With r²SCAN, we obtain for the (110) facet of GaLi (space group Fd-3m, cubic) (remark: on (110), N next to Li, H to Ga) a final-state energy for NH3 dissociation onto adjacent sites (r2SCAN) of -0.75 eV.
With r²SCAN, we obtain for the (011) surface of Sr3Ni6As4P2 (space group Immm) (remark: on (011), N next to Sr, H to P) a final-state energy for NH3 dissociation onto adjacent sites (r2SCAN) of 0.17 eV.